Simulation summary

Task: estimate the r2SCAN+rVV10 with HSE06 band edges result for manganese(II) oxide (100) (Fm3̄m) deposited on zinc tin antimonide (100) (I4̄2d).
Answer: valence band offset ΔE_v (positive if lower in the substrate) -1.02 eV and conduction band offset ΔE_c (positive if lower in the substrate) 1.62 eV